First-principles data

CdI2-type cobalt(II) bromide by r2SCAN0 (remark: in its own antiferromagnetic order) => net magnetic moment 0.00 μB per atom
triclinic CuMnO2 (P-1, no. 2) by TASK => net magnetic moment 0.00 μB per atom
orthorhombic Mn2N3 (Pbca, no. 61) by DFT-r2SCAN => net magnetic moment 0.00 μB per atom
monoclinic EuKPSe4 (P21/m, no. 11) by rev-vdW-DF2 => net magnetic moment 0.99 μB per atom
tetragonal CaRu2V (P4/mmm, no. 123) by DFT-r2SCAN => net magnetic moment 0.00 μB per atom
Sc8Al (I4/mmm) by DFT-r2SCAN => net magnetic moment 0.00 μB per atom
orthorhombic germanium monosulfide (Cmcm, no. 63) by r2SCAN+rVV10 => net magnetic moment 0.00 μB per atom
rhombohedral Al3ErGe3 (R-3, no. 148) by DFT-HSE06 (remark: 4f moments left out) => net magnetic moment 0.00 μB per atom
MnRh4Sn2 (R-3m) by DFT-r2SCAN => net magnetic moment 0.00 μB per atom
orthorhombic SbSe4Sr6 (Cmcm, no. 63) by r2SCAN+rVV10 => net magnetic moment 0.09 μB per atom
Sc6Ti2N7 (Fm-3m) by DFT-r2SCAN => net magnetic moment 0.00 μB per atom
monoclinic F5O2Sn (C2, no. 5) by r2SCAN+rVV10 => net magnetic moment 0.12 μB per atom
hexagonal ordered Hf0.75Zr0.25N (P63/mmc, no. 194) by DFT-r2SCAN => net magnetic moment 0.00 μB per atom
tetragonal AsSnSr (P4/nmm, no. 129) by r2SCAN+rVV10 => net magnetic moment 0.00 μB per atom
monoclinic Cu2O6SeTi (C2/m, no. 12) by r2SCAN+rVV10 => net magnetic moment 0.00 μB per atom
orthorhombic PdPt3V12 (Pmmm, no. 47) by DFT-r2SCAN => net magnetic moment 0.00 μB per atom